Computed values

* CuPd(110)/Hf-terminated SrHfO3(101): r²SCAN+rVV10 (remark: this method failed a lab check: a work of adhesion's change between two substrates) reversible work per unit area to separate the interface into two free surfaces 1.49 J m-2, interfacial work of adhesion (bounded above by 2γ of the metal) 1.49 J m-2, Young's contact angle 104 deg
* monoclinic MgNi4O5(O2)2 [P2/c]: r²SCAN+U magnetic moment per atom 0.6 μB/atom
* orthorhombic Si2CN4 [Aea2]: LDA mean atomic volume 13 Å3/atom
* NiSn2F6 [P-3]: r²SCAN+U+rVV10 shifted to the HSE06 gap n(0) 1.82, optical permittivity ε_opt 3.33, refractive index at a wavelength of 589 nm 1.86, optical anisotropy Δn in the long-wavelength limit 0.075, birefringence at 589 nm 0.084, Abbe number 29
* Bi2O2Te(103)/VFeSb(110): r²SCAN+rVV10 work per unit area to separate the interface into two free surfaces 1.87 J m-2, shortest interatomic distance across the interface 1.78 Å, interface dipole Δ 0.323 eV
* tetragonal PrMn2Si2 [I4/mmm]: r²SCAN relative change in cell parameter a (%) for a relative volume change of 1% 0.32, percent change in lattice parameter c per 1% change in volume 0.36
* rhombohedral CsBe2ScF8 [R-3]: r²SCAN electric field gradient V_zz at Cs 10.7 ×10²¹ V/m², η of the EFG at Cs 0.00, magnitude of C_Q(Cs) 0.887 MHz, frequency of the uppermost Cs NQR line 0.190 MHz, electric field gradient V_zz at Be -0.40 ×10²¹ V/m², η of the EFG at Be 0.00
* orthorhombic RbInSe [Cmcm], +2% uniaxial strain along [010]: r²SCAN lowest Γ-point phonon frequency excluding acoustic modes (imaginary reported as negative) 44.53 cm⁻¹